formula, symmetry, functional, result
InPd₃Sb₂, "Cmcm, orthorhombic", DFT (r2SCAN), avg. Bader charge (Pd) -0.49 e; avg. Bader charge (In) 0.67 e; avg. Bader charge (Sb) 0.39 e
KAsBr4, C2/c, r2SCAN+rVV10 shifted to the HSE06 gap, long-wavelength refractive index 2.13; ε∞ 4.53; real part of the complex refractive index at 589 nm 2.26; Δn (long-wavelength limit) 0.122; birefringence (λ = 589 nm) 0.162; constringence 11